AgBiSBr2 (space group Cmcm) by PET-OMAD-S (machine-learned potential) => lowest Γ-point phonon frequency excluding acoustic modes (imaginary reported as negative) 34.38 1/cm, linear CTE α_avg (300 K) 22.68 ×10⁻⁶ K⁻¹, Grüneisen γ(300 K) 1.790, isobaric heat capacity C_p at T = 300 K 124.90 J/(mol K), entropy (298.15 K) 225.00 J/(mol K)
Sr5Ga2Ge (space group I4/mcm) by r²SCAN => energy above the hull (EAH) 39 meV per atom, atomization energy per atom 2.78 eV/atom, DOS at E_F 0.48 per eV per atom, γ_band 9.04 mJ/(mol K²), mass per unit volume 3.96 g cm⁻³
monoclinic cobalt(II) pyroarsenate (Co2As2O7) (space group Cm, No. 8) by r2SCAN+U => isochoric heat capacity C_V at T = 50 K 37 J/(mol K), isochoric heat capacity C_V at T = 100 K 92 J/(mol K), isochoric heat capacity C_V at T = 200 K 164 J/(mol K), isochoric heat capacity C_V at T = 298 K 202 J/(mol K), isochoric heat capacity C_V at T = 600 K 250 J/(mol K), isochoric heat capacity C_V at T = 1000 K 264 J/(mol K)
orthorhombic BiSn2Sr2 (space group Cmmm, No. 65) by r2SCAN+rVV10 => energy above the hull (EAH) 63 meV per atom, atomization energy per atom 3.40 eV/atom, DOS at E_F 0.29 per eV per atom, γ_band 3.45 mJ/(mol K²), mass per unit volume 6.23 g cm⁻³, formation energy E_f calculated with spin–orbit coupling (SOC) -0.722 eV/atom